Simulation summary

crystal	symmetry	case	functional	remark	result	expt.
C14H14CdN2O5S2	C2/c, No. 15	-	r2SCAN+rVV10	-	Vzz(S) -21.8 ×10²¹ V/m²; asymmetry parameter η of the S EFG tensor 0.85; magnitude of e²qQ/h at the S site 36.6 MHz; highest-frequency S NQR line 20.4 MHz	-
ordered CuGa0.5Al0.5SeS	C2, No. 5	point defect Si_Al	r2SCAN with HSE06 band edges	further charges may be stable	(+1/-1) CTL above the VBM 2.01 eV; (+1/-1) CTL below the CBM 0.16 eV	-
BaPtIrGe2	I-4m2, No. 119	-	HSE06	-	computed bandgap energy 0.0 eV	-
CsRb2CuO2	Pnnm, No. 58	-	r2SCAN+rVV10	-	V/N 24 A^3/atom	-
orthorhombic antiperovskite Ba3GeO	-	-	HSE06 with spin-orbit coupling where it matters, over all directions	-	conduction-band effective mass 0.40 m_e	-
Tl4Sc3NpSe8	R-3m, No. 166	-	r2SCAN+rVV10	-	DOS effective mass md* of the conduction band 2.1 m_e; electron effective density of states (Nc) at 300 K 7.6e+19 per cm³; separation between the lowest conduction band and the next one of the same spin 0.00 eV; valence-band hole effective mass 1.0 m_e; hole DOS mass mdh 2.3 m_e; Nv at 300 K 9e+19 per cm³	-
Co2Rh	Pnma	(203) surface	r2SCAN	-	work function Φ 4.9 eV	-
Ag2HfCl6	R-3, No. 148	-	HSE06+D3	-	V/N 24 A^3/atom	-
Ag2Mo3O9(SeO3)	P21/c, No. 14	-	r2SCAN	-	ΔE_hull 5 meV/atom; cohesive energy 4.85 eV per atom; mass per unit volume 5.11 g/cm^3	-
Sc3Zr3RuBi2	P-62m, No. 189	-	r2SCAN	-	interband ε2 at 3 eV 17; interband ε2 at 5 eV 8.8	-
CaRh2Sn	P4/mmm, No. 123	-	r2SCAN	-	bulk resistivity times mean free path along the axis where the product is largest 38.2 ×10⁻¹⁶ Ω m²	-
Pd6Pt2Sb	Immm, No. 71	-	r2SCAN	-	interband ε2 at 0.5 eV 109; interband ε2 at 0.75 eV 63; interband ε2 at 1 eV 51; interband ε2 at 1.25 eV 39; interband ε2 at 1.5 eV 29; interband ε2 at 2 eV 21	-
GaSiS3	P-31m, No. 162	-	HSE06	-	computed band gap of the monolayer 2.70 eV	-
ScNbCu	P4/nmm, No. 129	-	r2SCAN	-	real relative permittivity (n² − k²) at 633 nm 0.91; dielectric loss factor ε″ at 633 nm wavelength 23	-
Y5Si2Bi	I4/mcm, No. 140	-	r2SCAN	-	V/N 26 A^3/atom	-
NbO on ZnO(000-1)	-	-	r2SCAN	-	interfacial energy γ -4.00 J/m2	-
NdNiGa2	Cmmm, No. 65	-	r2SCAN	-	partial DOS of Nd 5d states at EF per eV and Nd atom 0.77; partial DOS of Ni 3d states at EF per eV and Ni atom 0.52; partial DOS of Ga 4s states at EF per eV and Ga atom 0.019; partial DOS of Ga 4p states at EF per eV and Ga atom 0.41	-
Sr2HfO4	Pbam, No. 55	-	MGGAC	-	computed bandgap energy 4.2 eV	-
C12H11N3OS	P-1, No. 2	-	r2SCAN+rVV10	-	2p-projected electron count per C site in the occupied bands 2.7; mean energy of the filled carbon 2p states measured from the valence band edge -5.18 eV; 1s-projected electron count per H site in the occupied bands 0.7; mean energy of the filled hydrogen 1s states measured from the valence band edge -6.18 eV; 2p-projected electron count per O site in the occupied bands 4.6; mean energy of the filled oxygen 2p states measured from the valence band edge -3.74 eV	-
Ge6S3Se2Te	C2/m	-	PBEsol	-	frequency of the lowest Γ-point optical mode (negative values denote imaginary frequencies) -68.89 cm⁻¹	-
SeICl	P1, No. 1	-	r2SCAN+rVV10	-	cohesive energy 2.00 eV per atom; mass per unit volume 3.73 g/cm^3; energy of formation including the spin-orbit interaction -0.178 eV per atom	-
Sc3Pd2Ga	P4/mmm, No. 123	-	r2SCAN	-	wavelength of the reflectance dip 420 nm; reflectance at the dip minimum 31 %	-
TiAs	Fm-3m, No. 225	-	r2SCAN	-	magnetic moment 0.0 μB per atom	-
Sr2Cu4Zn5	C2/m, No. 12	-	r2SCAN	-	V/N 19 A^3/atom	-
SnO2	P42/mnm	Ge migration by the interstitial mechanism, rutile, charge +4	r2SCAN	-	migration barrier along [0 0 1] 0.44 eV; upper-bound migration barrier for 3D percolation 1.91 eV	-
LiB6C	Amm2, No. 38	holes in the valence band	r2SCAN+SOC	-	max. power factor/τ (T = 300 K) 13 ×10¹⁰ W/(m K² s); max. power factor/τ (T = 600 K) 45 ×10¹⁰ W/(m K² s); max. power factor/τ (T = 900 K) 83 ×10¹⁰ W/(m K² s)	-
PtO2	Cmce, No. 64	-	r2SCAN+rVV10	-	heat of formation -0.6 eV per atom	PtO2 (phase not stated): formation enthalpy = -134 kJ/mol (298 K)
monoclinic WO3	P21/c, No. 14	-	r2SCAN, of the electrons alone, at long wavelengths	-	refractive index 2.308; refractive index anisotropy (Δn) 0.318	refractive index = 2.5 (single crystal, 298 K, mean of principal indices, modified Chaulnes method), size of the birefringence = 0.42 (single crystal, 298 K, maximum birefringence, modified Chaulnes method)
ordered MgSnAs1.5P0.5	C2, No. 5	at 300 K	r2SCAN+rVV10	-	κ_lat 12 W/mK; kL (no isotope scattering) 12 W/mK; κL at 100 nm grain size 4.7 W/mK; lattice thermal diffusivity αL 8.4 mm²/s; CV per unit volume 1.43 MJ/(m³ K); heat-capacity-weighted anharmonic linewidth (% of frequency) 0.89	-
ScIn2	Pnma, No. 62	-	r2SCAN	-	average atomic basin volume of scandium from Bader analysis 13.5 Å³; average atomic basin volume of indium from Bader analysis 27.7 Å³	-
Ra2YNbO6	Fm-3m	-	r2SCAN+SOC	-	energy separation of the spin-split valence bands 0.00 meV; valence-band spin-splitting coefficient α 0.00 eV Å; energy separation of the spin-split conduction bands 0.00 meV; SOC-induced spin-splitting parameter α (conduction band) 0.00 eV Å	-
La2Cu5Si3	Ibam	-	r2SCAN	-	spectral width of the indefinite-permittivity range 0.00 eV; mean ε2 over 800–2500 nm (interband only, no Drude term) 36	-